Simulation summary

DFT (r2SCAN) run on rhombohedral SnFe8 (R-3) finished: largest local moment = 2.80 μ_B, μ_0M_s = 2.14 T, spin polarization ratio at the Fermi energy (absolute value) = 33 %, magnetic energy difference ΔE = E_other − EFM (lowest-energy other order) = 250 meV per magnetic atom
DFT (r2SCAN) run on tetragonal Al4Fe5 (I4/mmm) finished: largest local moment = 2.82 μ_B, μ_0M_s = 1.25 T, spin polarization ratio at the Fermi energy (absolute value) = 40 %, magnetic energy difference ΔE = E_other − EFM (lowest-energy other order) = 119 meV per magnetic atom